{"compound": "AgInF4 (silver indium fluoride)", "space_group": "P21/c", "method": "r²SCAN", "CV at 50 K [J/(mol K)]": 45.0, "CV at 100 K [J/(mol K)]": 81.0, "CV at 200 K [J/(mol K)]": 117.0, "CV at 298 K [J/(mol K)]": 132.0, "CV at 600 K [J/(mol K)]": 144.6, "CV at 1000 K [J/(mol K)]": 147.6}